rhombohedral GaCo4Ge3 (space group R3, No. 146)
functional: DFT-PBEsol
unit-cell volume (hexagonal axes): 288.4 Å³
number of atoms in the cell: 24

rhombohedral Cs6OCl4 (space group R-3c, No. 167)
functional: DFT-r2SCAN
unit-cell volume (hexagonal axes, Z = 6): 2578 Å³
volume per atom: 39.06 Å³